At the r2SCAN+rVV10 level, trigonal Bi4InSe7 (P-3m1) shows a 450 nm reflectance of 55 %, a 550 nm reflectance of 47 %, a 633 nm reflectance of 44 % and a 650 nm reflectance of 44 %.
At the r²SCAN level, tetragonal Ca2Zn4GaGe3 (P-4m2) shows a 450 nm reflectance of 56 %, a 550 nm reflectance of 47 %, a 633 nm reflectance of 48 % and a 650 nm reflectance of 49 %.
According to r²SCAN, HfTiN2 (I41/amd) has a 450 nm reflectance of 32 %, a 550 nm reflectance of 71 %, a 633 nm reflectance of 88 % and a 650 nm reflectance of 89 %.
According to r²SCAN, La2AgZn7 (P-4m2) has a 450 nm reflectance of 61 %, a 550 nm reflectance of 59 %, a 633 nm reflectance of 65 % and a 650 nm reflectance of 66 %.
According to r²SCAN, YPt2Ge3 (C2/m) has a 450 nm reflectance of 54 %, a 550 nm reflectance of 54 %, a 633 nm reflectance of 56 % and a 650 nm reflectance of 56 %.
According to r2SCAN+rVV10, tetragonal In3SnSe4 (I4/mmm) has a 450 nm reflectance of 45 %, a 550 nm reflectance of 33 %, a 633 nm reflectance of 32 % and a 650 nm reflectance of 34 %.
According to r²SCAN, cubic AlCr2S4 (Fd-3m) has a 450 nm reflectance of 22 %, a 550 nm reflectance of 24 %, a 633 nm reflectance of 19 % and a 650 nm reflectance of 19 %.
At the r²SCAN level, tetragonal Sc5Se4S (I4/m) shows a 450 nm reflectance of 11 %, a 550 nm reflectance of 39 %, a 633 nm reflectance of 59 % and a 650 nm reflectance of 61 %.
According to r²SCAN, orthorhombic Mg2Al (Cmcm) has a 450 nm reflectance of 87 %, a 550 nm reflectance of 87 %, a 633 nm reflectance of 87 % and a 650 nm reflectance of 87 %.
At the r²SCAN level, tetragonal TiIrPdGa (I-4m2) shows a 450 nm reflectance of 55 %, a 550 nm reflectance of 51 %, a 633 nm reflectance of 51 % and a 650 nm reflectance of 51 %.
At the r²SCAN level, tetragonal NbPd9Cu2 (P4/mmm) shows a 450 nm reflectance of 56 %, a 550 nm reflectance of 65 %, a 633 nm reflectance of 65 % and a 650 nm reflectance of 66 %.